Simulation summary

Calculations on F6Fr2NiRb in I4/mmm with r²SCAN+U shifted to the HSE06 gap yield a long-wavelength refractive index of 1.59, a high-frequency dielectric constant of 2.51, a refractive index at a wavelength of 589 nm of 1.60, a birefringence Δn at long wavelengths of 0.059, a birefringence at 589 nm of 0.068 and an Abbe number of 44.
Calculations on Cd2CuO6Te in C2/m with r²SCAN shifted to the HSE06 gap yield a long-wavelength refractive index of 2.10, a high-frequency dielectric constant of 4.43, a refractive index at a wavelength of 589 nm of 2.20, a birefringence Δn at long wavelengths of 0.141, a birefringence at 589 nm of 0.223 and a direct absorption onset at α = 1 μm⁻¹ of 2.90 eV.
Calculations on RbFeSeS in Immm with r²SCAN+rVV10 shifted to the HSE06 gap yield a long-wavelength refractive index of 2.29, a high-frequency dielectric constant of 5.23, a refractive index at a wavelength of 589 nm of 2.57, a birefringence Δn at long wavelengths of 0.246, a birefringence at 589 nm of 0.319 and a direct absorption onset at α = 1 μm⁻¹ of 2.49 eV.
As measured, Hg2O4Si (phase not stated) has a refractive index of 1.95 (at 589 nm, greatest principal value). With r²SCAN+rVV10 shifted to the HSE06 gap, we obtain for Hg2O4Si in Fddd a long-wavelength refractive index of 1.99, a high-frequency dielectric constant of 3.95, a refractive index at a wavelength of 589 nm of 2.04, a birefringence Δn at long wavelengths of 0.186, a birefringence at 589 nm of 0.197 and an Abbe number of 27.